When Cs2Ni3RhAs4(001) [#115] (non-spin-polarized) is calculated with PBE, the γ_surf is 0.25 J/m².

When In2GaAl2P5(010) [#8] (6.0 Å thick film) is calculated with PBEsol, the γ_surf is 0.87 J/m².

When ordered Mg0.25Cd0.75O(010) [#8] (8.9 Å thick film) is calculated with PET-MAD-S 1.6 (machine-learned potential), the γ_surf is 1.00 J/m².

We ran r2SCAN+rVV10 on ThPt2Ge2(103) [#139] and found that its γ_surf is 1.11 J/m².

We ran r2SCAN+rVV10 on CsPaO3(001) [#12] and found that its γ_surf is 0.40 J/m².

We ran r2SCAN on the (103) surface of PrAg2Ge2 [I4/mmm] and found that its γ_surf is 0.93 J/m².

When the (001) surface of PbCu2O2 [C2/c] is calculated with r2SCAN+rVV10, the γ_surf is 0.89 J/m².

When the (001) surface of Sc2PoO2 [I4/mmm] (another cut) is calculated with r2SCAN+rVV10, the γ_surf is 1.30 J/m².